DFT results

MnPtSb6 (C2/m) by r²SCAN+rVV10 => total magnetic moment per atom 0.0 Bohr magnetons per atom
V2Pt6B (Fm-3m) by TPSS => total magnetic moment per atom 0.6 Bohr magnetons per atom